Q: What does r2SCAN+rVV10 give for CsRuBr6 (space group R-3m)?
A: The net magnetic moment μ is 0.0 μB per atom.

Q: What does r2SCAN give for M'-YTaO4 (space group P2/c)?
A: The net magnetic moment μ is 0.0 μB per atom.

Task: estimate the PBE result for trigonal Ce-Zr-Re-Ru compound CeZrRe3Ru (space group P-3m1).
Answer: net magnetic moment μ 0.0 μB per atom

Task: estimate the HSE06 result for cubic radium lanthanum tantalum oxide Ra2LaTaO6 (space group Fm-3m).
Answer: net magnetic moment μ 0.0 μB per atom

Task: estimate the r2SCAN result for KCuSe (space group R3m).
Answer: net magnetic moment μ 0.0 μB per atom

Q: What does r2SCAN+rVV10 give for monoclinic lithium zinc fluoride Li2ZnF4 (space group C2/m)?
A: The net magnetic moment μ is 0.0 μB per atom.

Q: What does r2SCAN+rVV10 give for orthorhombic K2SeS2 (space group Cmc21)?
A: The net magnetic moment μ is 0.0 μB per atom.

Task: estimate the r2SCAN result for cubic Lu-Pd-Ga compound Lu4PdGa12 (space group Im-3m).
Answer: net magnetic moment μ 0.0 μB per atom

Q: What does r2SCAN give for tetragonal magnesium osmium phosphide MgOs2P2 (space group I4/mmm)?
A: The net magnetic moment μ is 0.0 μB per atom.

Q: What does r2SCAN give for tetragonal palladium platinum sulfide PdPtS2 (space group P-4m2)?
A: The net magnetic moment μ is 0.0 μB per atom.

Task: estimate the r2SCAN result for monoclinic magnesium dimolybdate (MgMo2O7) (space group P21/c).
Answer: net magnetic moment μ 0.0 μB per atom

Task: estimate the PBE result for cubic Ca-Pd-Hg compound Ca2PdHg (space group Fm-3m).
Answer: net magnetic moment μ 0.0 μB per atom

Task: estimate the r2SCAN+D4 result for GaS (space group C2/m).
Answer: net magnetic moment μ 0.0 μB per atom

Task: estimate the r2SCAN+rVV10 result for trigonal ordered Hg0.5Cd0.5PS3 (space group P-31c).
Answer: net magnetic moment μ 0.0 μB per atom

Q: What does revPBE+SOC give for beta-NiZn (space group Pm-3m) (fixed NiAl cell)?
A: The net magnetic moment μ is 0.0 μB per atom.

Q: What does r2SCAN give for orthorhombic dysprosium copper sulfide DyCuS2 (space group Pnma) (remark: 4f moments left out)?
A: The net magnetic moment μ is 0.0 μB per atom.